Simulation summary

Q: What does DFT (r2SCAN) give for triclinic Sr4TiN4 (P-1)?
A: The B/G ratio is 2.27, the longitudinal sound velocity v_L is 5.24 km s⁻¹, the shear sound velocity is 2.76 km s⁻¹, the mean sound speed is 3.09 km s⁻¹, the T_Debye is 348 K and the minimum lattice thermal conductivity is 0.86 W/mK.